DFT results

r2SCAN+U, quasi-harmonic to first order, at constant pressure, with the electrons' part, if any run on triclinic CaV3O8 (space group P-1) finished: isobaric heat capacity Cp at room temperature from r2SCAN with a Hubbard U correction = 220 J/(mol K)